{"formula": "Al3In2MgY3La3", "sg": "No. 44", "xc": "HSE06", "cell volume V (24 atoms) [Å³]": 649.3}
{"formula": "Ru3Fe", "sg": "No. 221", "xc": "r2SCAN", "cell volume V (Z = 1) [Å³]": 52.84, "volume per atom [Å³]": 13.21}
{"formula": "Zn3In2Ca", "sg": "No. 123", "xc": "rMS-RPBEl", "cell volume V [Å³]": 130.7, "number of atoms in the cell": 6}
{"formula": "GaNiCr4S8", "sg": "No. 216", "xc": "r2SCAN", "cell volume V (Z = 4) [Å³]": 974.6}
{"formula": "Ti2HfN2", "sg": "No. 71", "xc": "r2SCAN+rVV10", "cell volume V (10 atoms) [Å³]": 122.2}
{"formula": "CuIrMg2", "sg": "No. 225", "xc": "r2SCAN", "cell volume V (Z = 4) [Å³]": 237.1}
{"formula": "PtBe5Te6", "sg": "No. 131", "xc": "r2SCAN", "cell volume V (24 atoms) [Å³]": 557.8, "volume per atom [Å³]": 23.24}
{"formula": "FeCaCO4", "sg": "No. 66", "xc": "PBE+U", "cell volume V [Å³]": 850.6, "number of atoms in the cell": 56}